CsNbSBr4 (space group C2) by r²SCAN+rVV10 shifted to the HSE06 gap => refractive index at long wavelengths 2.14, electronic permittivity 4.58, refractive index at 589 nm 2.29, birefringence at long wavelengths 0.114, birefringence at 589 nm 0.132, Abbe number 8.6
potassium thallium zinc fluoride (KTlZnF₄) (space group I4mm, tetragonal) by r²SCAN shifted to the HSE06 gap => refractive index at long wavelengths 1.67, electronic permittivity 2.79, refractive index at 589 nm 1.70, birefringence at long wavelengths 0.010, birefringence at 589 nm 0.014, Abbe number 35
Mg₂SeBr₂ (space group P3̄m1, trigonal) by r²SCAN+rVV10 shifted to the HSE06 gap => refractive index at long wavelengths 2.05, electronic permittivity 4.19, refractive index at 589 nm 2.11, birefringence at long wavelengths 0.038, birefringence at 589 nm 0.048, Abbe number 25
cesium cadmium chromium chloride (Cs₂CdCrCl₆) (space group I4/mmm, tetragonal) by r²SCAN+U+rVV10 shifted to the HSE06 gap => refractive index at long wavelengths 1.83, electronic permittivity 3.33, refractive index at 589 nm 1.92, birefringence at long wavelengths 0.086, birefringence at 589 nm 0.196, onset of direct absorption at 1 per μm 2.52 eV
yttrium uranium selenide (YUSe₄) (space group C2/m, monoclinic) by r²SCAN+rVV10 shifted to the HSE06 gap => refractive index at long wavelengths 2.70, electronic permittivity 7.31, refractive index at 589 nm 3.35, birefringence at long wavelengths 0.351, birefringence at 589 nm 0.714, onset of direct absorption at 1 per μm 1.88 eV
C₁₀H₉BrN₄S (space group P1̄, triclinic) by r²SCAN+rVV10 shifted to the HSE06 gap => refractive index at long wavelengths 1.90, electronic permittivity 3.62, refractive index at 589 nm 2.00, birefringence at long wavelengths 0.602, birefringence at 589 nm 0.738, Abbe number 11
Ca3P6O6N8 (space group P-3) by r²SCAN shifted to the HSE06 gap => refractive index at long wavelengths 1.87, electronic permittivity 3.49, refractive index at 589 nm 1.89, birefringence at long wavelengths 0.004, birefringence at 589 nm 0.006, Abbe number 53
intermetallic BaMgSn (space group Pnma, orthorhombic) by r²SCAN shifted to the HSE06 gap + SOC => refractive index at long wavelengths 5.16, electronic permittivity 26.6, refractive index at 589 nm 4.01, birefringence at long wavelengths 1.217, birefringence at 589 nm 0.596, onset of direct absorption at 1 per μm 0.23 eV